We ran HSE06+SOC on holes in beta-K$_{2}$CO$_{3}$ (remark: The holes are so heavy that they may hop rather than move in bands, which the calculation assumes) and found that its largest ratio of power factor to scattering time at 300 K is 14 ×10¹⁰ W/(m K² s), its largest ratio of power factor to scattering time at 600 K is 15 ×10¹⁰ W/(m K² s) and its largest ratio of power factor to scattering time at 900 K is 12 ×10¹⁰ W/(m K² s).
When melt-quenched amorphous Hf–Al–O–N (33.7 at.% Hf, 5.5 at.% Al, 31 at.% O and 29.8 at.% N) is calculated with r2SCAN (remark: a learned potential made the glass), the zero-frequency dielectric constant is 22.154.
We ran r2SCAN+rVV10 on melt-quenched amorphous Si–Ba–Al–O–N (22.8 at.% Si, 13.2 at.% Ba, 4 at.% Al, 50.4 at.% O and 9.6 at.% N) (remark: a learned potential made the glass) and found that its optical dielectric constant is 2.83 and its zero-frequency dielectric constant is 8.94.
We ran r2SCAN on Se$_{P}$ in CaNi$_{4}$AsP$_{2}$ in No. 123 (1-in-8 replacement) and found that its lattice parameter along the a axis is 3.912 Å, its lattice parameter c is 7.368 Å, its mean dopant–neighbour distance over the 5 closest atoms is 2.534 Å and its relative change in volume per atom is 2.269 %.
We ran r2SCAN on Sr$_{3}$Zn$_{2}$In$_{2}$Ge$_{4}$ in No. 164 and found that its density of states at the Fermi energy is 0.052 per eV per atom.
When La$_{4}$GeTeS$_{2}$ in No. 10 is calculated with r2SCAN+rVV10, the DOS-weighted average of E − E$_{F}$ over occupied Ge 4p states is -1.38 eV, the occupation n_5s per Te atom is 1.5, the DOS-weighted average of E − E$_{F}$ over occupied Te 5s states is -11.95 eV, the occupation n_5p per Te atom is 4.3, the DOS-weighted average of E − E$_{F}$ over occupied Te 5p states is -3.67 eV and the occupation n_3p per S atom is 4.6.
When HfMn$_{6}$Al$_{6}$ in No. 44 is calculated with r2SCAN, the size of the spin moment per hafnium atom with spin-orbit interaction included is 0.15 μ_B and the size of the spin moment per manganese atom with spin-orbit interaction included is 2.94 μ_B.
We ran r2SCAN on the CoNi(01-12) surface in No. 166 and found that its electron work function is 4.97 eV.
When PdC$_{6}$N$_{4}$H$_{8}$Cl$_{2}$ in No. 2 is calculated with HSE06, the calculated bandgap is 3.72 eV.
We ran r2SCAN with HSE06 band edges on interstitial Bi in YBi(PO4)2 in I-4m2 (in the growth that favours it most) (remark: further charges may be stable) and found that its formation energy (charge +3, Fermi level at VBM) is -2.40 eV, its formation energy (charge +1, Fermi level at VBM) is 3.70 eV, its formation energy (charge 0, Fermi level at VBM) is 7.67 eV, its formation energy (charge -1, Fermi level at VBM) is 11.74 eV and its formation energy (charge -2, Fermi level at VBM) is 16.81 eV.
We ran r2SCAN+rVV10 with HSE06 band edges on Sn$_{Sb}$ in Ca$_{2}$AuSb in No. 225 (Δμ at the growth limit of lowest defect ΔH$_{f}$) and found that its defect formation energy at mid-gap is 0.07 eV.
We ran r2SCAN+rVV10 on melt-quenched amorphous Zr–Si–Hf–O (23 at.% Zr, 8.7 at.% Si, 1.7 at.% Hf and 66.7 at.% O) (remark: a learned potential made the glass; this method failed its lab check; its conductivities tend to be low) and found that its 100 K thermal conductivity by the Allen-Feldman (AF) method is 0.434 W/m-K, its 150 K thermal conductivity by the Allen-Feldman (AF) method is 0.609 W/m-K, its 200 K thermal conductivity by the Allen-Feldman (AF) method is 0.733 W/m-K, its 250 K thermal conductivity by the Allen-Feldman (AF) method is 0.822 W/m-K, its 400 K thermal conductivity by the Allen-Feldman (AF) method is 0.965 W/m-K and its 500 K thermal conductivity by the Allen-Feldman (AF) method is 1.01 W/m-K.
Measurements on ZnS (zincblende, F-43m) find a static permittivity of 8.1. When 4H-ZnS in No. 186 is calculated with PBEsol, the static k value is 8.9.
When ScRu$_{3}$C in No. 221 is calculated with r2SCAN, the energy below which phonons contribute half of the electrical resistivity at 77 K is 19 meV.
We ran r2SCAN on Hf$_{2}$Zr$_{2}$N$_{3}$ in No. 12 and found that its nearest-neighbour bond length d(Hf–N) is 2.21 Å and its nearest-neighbour bond length d(Zr–N) is 2.25 Å.
When C$_{14}$H$_{19}$IN$_{2}$ in No. 2 is calculated with r2SCAN+rVV10 shifted to the HSE06 gap, the index of refraction at 589 nm for light polarized 29° from the c-axis is 1.70, the n (λ = 589 nm, E at 30° to a) is 1.80 and the real part of the refractive index at 589 nm with the electric field 12° off the b axis is 1.85.
When Rb$_{2}$Th$_{2}$Se$_{5}$ in No. 64 is calculated with r2SCAN+rVV10, the E$_{hull}$ is 4 meV atom⁻¹, the cohesive energy E$_{c}$ is 5.00 eV atom⁻¹, the mass density is 6.21 g cm⁻³ and the ΔH$_{f}$ (incl. SOC) is -1.898 eV atom⁻¹.
When Sc$_{3}$ZrAs$_{4}$ in No. 65 is calculated with r2SCAN, the bulk modulus B$_{0}$ is 100 GPa.
When Sr$_{4}$Nb$_{2}$O$_{9}$ in No. 1 is calculated with r2SCAN, the mean Bader atomic volume of strontium is 16.7 Å³, the mean Bader atomic volume of niobium is 9.1 Å³ and the mean Bader atomic volume of oxygen is 14.5 Å³.
When HfZn$_{2}$In in No. 123 is calculated with r2SCAN, the interband ε$_{2}$ at 3 eV is 17 and the interband ε$_{2}$ at 5 eV is 14.
We ran N12 on ordered GaP$_{0.2}$As$_{0.6}$Sb$_{0.2}$ in No. 160 (remark: without LO-TO splitting) and found that its highest Γ-point phonon frequency is 356 1/cm.
We ran r2SCAN on LaGeSbO$_{6}$ in No. 149 and found that its Raman shift of the strongest line is 704 1/cm, its % of total integrated Raman intensity in the dominant peak is 61, its absolute Raman scattering efficiency of the strongest line is 170 ×10⁻⁹ per cm per sr, its differential Raman cross section per unit volume summed over all lines is 280 ×10⁻⁹ per cm per sr and its average electronic contribution to the dielectric constant is 3.69.
We ran r2SCAN+rVV10 on YSnBi in Cmcm and found that its electric field gradient (EFG) V$_{zz}$ at yttrium nuclei is -1.13 ×10²¹ V/m², its EFG asymmetry (Y) is 0.38, its electric field gradient (EFG) V$_{zz}$ at tin nuclei is -16.9 ×10²¹ V/m², its EFG asymmetry (Sn) is 0.92, its electric field gradient (EFG) V$_{zz}$ at bismuth nuclei is -59.6 ×10²¹ V/m² and its EFG asymmetry (Bi) is 0.09.
We ran r2SCAN+rVV10 on KGa$_{2}$AsS$_{2}$ in No. 115 and found that its atomic volume is 22.9 Å3/atom.
We ran PET-MAD-S 1.6 (machine-learned potential) on CdC2N2S2 in C2/c and found that its bulk modulus B$_{0}$ is 13 GPa.
When MnCoP in Pnma is calculated with r2SCAN, the interband ε$_{2}$ at 3 eV is 13 and the interband ε$_{2}$ at 5 eV is 7.3.
We ran r2SCAN+rVV10 with HSE06 band edges on orthorhombic Gd$_{3}$NbO$_{7}$(111) with a monoclinic In$_{2}$Ge$_{2}$O$_{7}$(010) overlayer (remark: 4f levels left out) and found that its ΔE$_{v}$ (In$_{2}$Ge$_{2}$O$_{7}$ relative to Gd$_{3}$NbO$_{7}$) is -1.97 eV and its ΔE$_{c}$ (In$_{2}$Ge$_{2}$O$_{7}$ relative to Gd$_{3}$NbO$_{7}$) is -2.35 eV.
We ran r2SCAN+U+rVV10 on Ag$_{2}$CoCl$_{4}$ in No. 121 and found that its volume magnetization μ$_{0M}$ is 0.21 T.
When MoP/AlN(000-1) is calculated with r2SCAN with HSE06 band edges (remark: this method failed its lab check), the n-SBH is -0.44 eV and the p-SBH is 6.04 eV.
We ran r2SCAN on PdPt$_{2}$F$_{9}$ in No. 5 and found that its atomic volume is 13.7 Å3/atom.
We ran r2SCAN+rVV10 on Rb$_{3}$LaU$_{2}$S$_{6}$ in No. 12 and found that its electric field gradient (EFG) V$_{zz}$ at lanthanum nuclei is 6.87 ×10²¹ V/m², its EFG asymmetry (La) is 0.02, its absolute value of the nuclear quadrupole coupling constant of lanthanum is 34.2 MHz and its highest nuclear quadrupole resonance frequency of lanthanum is 7.33 MHz.
We ran r2SCAN+rVV10 on AsSeCl in No. 14 and found that its calculated bandgap is 1.43 eV.